{"compound": "GaAu11Sr", "space_group": "C2/m", "method": "r²SCAN", "states at Fermi level with spin-orbit coupling [per eV per atom]": 0.26}
{"compound": "CoPd6PtSi4", "space_group": "P-62m", "method": "r²SCAN", "bulk modulus [GPa]": 188}